1. Cs6K2O35TeTi12Zr4 (P1): r²SCAN volume 18.1 Å³ per atom
2. BS (P-3m1): r2SCAN+rVV10 shifted to the HSE06 gap refractive index at 589 nm (across c) 2.60, refractive index at 589 nm (along c) 2.17
3. Ga2TeS (P4/mmm): r²SCAN volume 21.8 Å³ per atom
4. CoMnN2Sr (Pc): r²SCAN formation energy -0.42 eV per atom
5. Tb3WO6(BO3) (P63), O vacancy, site 6c at 0.2 0.73 0.67, in the growth that favours it most: r2SCAN with HSE06 band edges (remark: further charges may be stable) formation energy with Fermi level at valence band top (charge +2) -5.57 eV, formation energy with Fermi level at valence band top (charge +1) -2.05 eV, formation energy with Fermi level at valence band top (charge 0) 1.72 eV
6. ordered MgAu2Al0.5Ga0.5 (P-6m2), 2/2 SL: WC (remark: doubtful: differences from other cells or methods may come from unequal k-meshes, smearings or other settings) density of states within about 0.4 eV of the Fermi level 0.219 states/eV per atom
7. CuHfIr (Cmcm): HSE lowest optical phonon at the zone centre (negative if imaginary) 82.83 cm⁻¹
8. F5Fr (C2/c): r2SCAN shifted to the HSE06 gap calculated onset above band gap 0.10 eV, onset of direct absorption at 10 per μm 2.59 eV, direct absorption at 589 nm 0.00 per μm, efficiency of an ideal solar cell 0.5 μm thick by direct absorption 13.3 %
9. LaSi3Ti (P63/mmc): r²SCAN states at the Fermi level per eV per atom of its element (La 5d) 0.17, states at the Fermi level per eV per atom of its element (La 4f) 0.085, states at the Fermi level per eV per atom of its element (Ti 3d) 0.64, states at the Fermi level per eV per atom of its element (Si 3p) 0.13
10. La6MgAl5 (Cmmm): r²SCAN states at the Fermi level per eV per atom of its element (La 5d) 0.64, states at the Fermi level per eV per atom of its element (La 4f) 0.081, states at the Fermi level per eV per atom of its element (Al 3p) 0.28
11. Sc(OH)I2·5H2O (P-1): HSE calculated least direct gap 4.81 eV, calculated band gap with spin-orbit coupling 4.65 eV, calculated least direct gap with spin-orbit coupling 4.65 eV
12. wurtzite BeO: vdW-DF3-opt2 bulk modulus 216 GPa; vs observed: bulk modulus = 222.83 GPa (wurtzite, 298 K, isothermal, Hill average from single-crystal constants, ultrasonic pulse)
13. RuY2Zn16 (R3m): r²SCAN field gradient Vzz (Ru) 1.40 ×10²¹ V/m², field gradient's asymmetry (Ru) 0.00, quadrupole coupling size (Ru) 15.6 MHz, highest NQR line (Ru) 4.67 MHz
14. AgBi4Rh3Sr2 (P-4m2): r2SCAN+rVV10 reflectance (450 nm) 28 %, reflectance (550 nm) 44 %, reflectance (633 nm) 51 %, reflectance (650 nm) 52 %
15. C12H16Cu3N16O2 (C2/m): r2SCAN+rVV10 gap slope with pressure 103 meV/GPa, calculated gap slope with log volume -3.09 eV, calculated least direct gap slope with log volume -3.04 eV, hydrostatic bulk modulus 30.0 GPa
16. Ce2Cl2FN (Ibam): r2SCAN+U shifted to the HSE06 gap refractive index at long wavelengths 2.00, electronic permittivity 3.98, refractive index at 589 nm 2.04, birefringence at long wavelengths 0.063, birefringence at 589 nm 0.074, Abbe number 33
17. P42/nmc ZrO2(100) on Fm-3m Li2Te(110): r2SCAN+rVV10 with HSE06 band edges valence offset (film less substrate) -3.07 eV, conduction offset (film less substrate) -0.30 eV
18. Co9Ta2W, (0001) slab, thickness ≈ 12 Å, indexed as {111} in the underlying cubic cell, Rh substituted for the outermost Co: GGA-PBEsol work function 5.26 eV
19. a-Nb-Ti-O (cation ratio Nb:Ti = 57:43): r2SCAN+rVV10 (remark: a learned potential made the glass; this method failed its lab check; its conductivities tend to be low) Allen-Feldman thermal conductivity (100 K) 0.446 W/(m K), Allen-Feldman thermal conductivity (150 K) 0.621 W/(m K), Allen-Feldman thermal conductivity (200 K) 0.745 W/(m K), Allen-Feldman thermal conductivity (250 K) 0.834 W/(m K), Allen-Feldman thermal conductivity (400 K) 0.983 W/(m K), Allen-Feldman thermal conductivity (500 K) 1.03 W/(m K)
20. As4Ba4Cr (P42/nmc): r2SCAN+rVV10 energy above hull 75 meV/atom, cohesive energy 3.88 eV/atom, density 4.99 g/cm³
21. AlCa3P3 (Pnma), substitutional neodymium impurity at the calcium site, 4c lattice site at (0.07, 0.25, 0.1) in reduced coordinates: HSE (remark: 4f levels left out) transition level above valence band (+1/0) 1.54 eV, transition level below conduction band (+1/0) 0.02 eV
22. BrClGe (P-1): r2SCAN+rVV10 energy above hull 25 meV/atom, cohesive energy 3.02 eV/atom, density 3.67 g/cm³
23. NbAs2 (001) [C2/m] on SrHfO3 (001) [Pnma]: r2SCAN+rVV10 with HSE06 band edges (remark: this method failed a lab check: a barrier's change between two metals on one substrate) electron barrier 1.25 eV, hole barrier 4.49 eV
24. AsCuGeSe (R3m): r²SCAN mean linear thermal expansion at 300 K 9.1 ppm/K, mean linear thermal expansion from 300 to 1000 K 9.8 ppm/K, fully quasi harmonic thermal expansion at 300 K 9.6 ppm/K, electrons part of thermal expansion 0.1 ppm/K, mean Gruneisen parameter at 300 K 1.05, thermal pressure at 300 K 1.9 MPa/K